[a thermal average over PBEsol's bands (fitted to HSE06's)] trigonal Al2CS (P-3m1), carriers: holes: holes' conductivity mass on HSE06's bands = 2.247 mₑ
[a thermal average over PBEsol's bands (fitted to HSE06's, with spin-orbit coupling)] tetragonal AgCd2AlSe4 (I-42m): holes' conductivity mass on HSE06's bands = 0.937 mₑ
[a thermal average over PBEsol's bands (fitted to HSE06's, with spin-orbit coupling)] tetragonal ordered ZnSe0.5S0.5 (P-4m2): holes' conductivity mass on HSE06's bands = 0.750 mₑ
[a thermal average over PBEsol's bands (fitted to HSE06's, with spin-orbit coupling)] cubic Cd4OS3 (P-43m): holes' conductivity mass on HSE06's bands = 1.229 mₑ